Compound	Symmetry	Case	Method	Remark	Result
Sc2TiMnSi2	P-4m2	-	r2SCAN	-	interband ε2 (3 eV) 13; interband ε2 (5 eV) 7.7
VCrB2	Amm2	5 GPa	HSE06	-	lowest optical phonon at the zone centre (negative if imaginary) 285.0 cm⁻¹
FeAl0.233Si0.767	Pm-3m	statistically disordered mixed crystal	r2SCAN	-	volume 10.4 Å³/atom
Ni3Sb2Te2	Cm	-	r2SCAN	-	energy of formation -0.21 eV/atom
Ti7Ir	Pm-3	-	optB88-vdW	doubtful: it includes the strain energy of another functional's geometry	energy of formation -0.22 eV/atom
Ag2ZnSnS4	I-4	Zn vacancy	HSE06	further charges may be stable	transition level above valence band (+2/0) 0.01 eV; transition level below conduction band (+2/0) 1.63 eV; transition level above valence band (0/-2) 0.79 eV; transition level below conduction band (0/-2) 0.84 eV
Cs2Ba2(CO3)3	I213	-	r2SCAN	-	powder d 0.21 pm/V; largest d with pump and harmonic polarised alike 0.28 pm/V; refractive index 1.629; Miller ratio 0.046 pm/V
La2Pd3CuSi4	P-4m2	-	r2SCAN	doubtful	density of states within about 0.2 eV of the Fermi level 0.428 states/eV per atom
BaSb2Te4	Pnma	(201) surface	r²SCAN+rVV10	may be polar	surface energy 0.42 J/m2
BaAgBi3	Pmn21	-	r²SCAN+rVV10	-	mean Bader charge (Ba) 1.28 e; mean Bader charge (Ag) -0.28 e; mean Bader charge (Bi) -0.33 e
Rb2ThI5Br	I4mm	-	r²SCAN with spin–orbit coupling	-	valence spin splitting 0.00 meV; valence spin splitting coefficient α 0.12 eV Å; conduction spin splitting 0.00 meV
NaSrYCl6	P-31c	-	HSE06	-	calculated band gap 6.26 eV
K3NpCl6	P21/c	-	r²SCAN+rVV10	-	distance to the next valence band of its spin 0.00 eV
Fm-3m Li2Te(111) on P-3m1 Ge2Sb2Te5(0001)	-	-	r²SCAN+rVV10	-	work of separation 0.25 J/m²; shortest distance across 2.95 Å; interface dipole -0.05 eV
ScAlSi	Cmcm	-	rSCAN	-	calculated band gap 0.00 eV
La2Fe5Co12	R-3m	-	r2SCAN	-	states at the Fermi level per eV per atom of its element (La 5d) 0.50; states at the Fermi level per eV per atom of its element (La 4f) 0.086; states at the Fermi level per eV per atom of its element (Fe 3d) 0.47; states at the Fermi level per eV per atom of its element (Co 3d) 0.83
ZnSnF6	R-3	Zn_Sn	HSE06	-	transition level above valence band (-1/-2) 2.95 eV; transition level below conduction band (-1/-2) 3.40 eV
Na2LaAcTe4	P2/m	-	r²SCAN+rVV10 shifted to the HSE06 gap	-	calculated onset above band gap 0.65 eV; onset of direct absorption at 10 per μm 2.82 eV; direct absorption at 589 nm 0.00 per μm; efficiency of an ideal solar cell 0.5 μm thick by direct absorption 6.2 %
MoNi2Ir	I-4m2	-	r2SCAN	-	mean Bader charge (Mo) 0.97 e; mean Bader charge (Ni) -0.07 e; mean Bader charge (Ir) -0.84 e
SrPdP	P63/mmc	-	PBEsol	-	lowest optical phonon at the zone centre (negative if imaginary) 74.48 cm⁻¹; resistivity from phonons at 300 K (in the basal plane) 20.02 μΩ cm; electron-phonon coupling constant λ 0.514; electrons' mean free path at 300 K 5.742 nm
SrCuInP2	C2/m	-	r2SCAN	-	calculated least direct gap 0.83 eV
Ba2LaMg	P4mm	-	r2SCAN	-	unscreened plasma energy of free electrons 1.74 eV; least unscreened plasma energy over polarisations 0.99 eV; lowest plasmon 8.33 eV; plasmonic quality −ε1/ε2 at 633 nm 0.42; sunlight absorbed by an opaque piece 42 %; daylight through a 10 nm film 38 %
TaRhP	P-62m	-	PBEsol	doubtful	phonon-limited resistivity at 300 K 83.7 μΩ cm
hexagonal AlN(10-10)/tetragonal BaAu2O4(100) stack	-	-	r²SCAN+rVV10	-	work of separation 2.54 J/m²; shortest distance across 1.72 Å; interface dipole -0.632 eV